* orthorhombic Cu3ScS4 (space group Cmmm): DFT-r2SCAN volume of the conventional unit cell 252.4 Å³, number of atoms in the cell 16
* hexagonal Zr2NiAl3 (space group P6_3/mmc): DFT-r2SCAN volume of the conventional unit cell 198.6 Å³, number of atoms in the cell 12
* tetragonal Sr2TeH2 (space group I4/mmm): r2SCAN-L volume of the conventional unit cell 224.1 Å³, number of atoms in the cell 10
* monoclinic Na4SiCN4 (space group C2/m): HSE12s volume of the conventional unit cell 287.3 Å³, number of formula units Z 2